CaHO12P3V2 (P21/c) | r2SCAN+U | E above hull 2 meV atom⁻¹ | ρ 3.43 g/cm^3
Ta2V4C3S3 (C2/c) | DFT (r2SCAN) | magnetic moment per atom 0.00 Bohr magnetons per atom
Ba2GaSbO6 (Fm-3m) | AK13 | birefringence (n_e − n_o) 0.000
ordered Ga0.75Al0.25Sb (Amm2) | DFT (PBEsol) | volume 28.7 Å³/atom